GdZnIn (P63/mmc)
functional: r2SCAN
ρλ along the worst axis: 23.2 ×10⁻¹⁶ Ω m²
transport spin polarization P_t: -24 %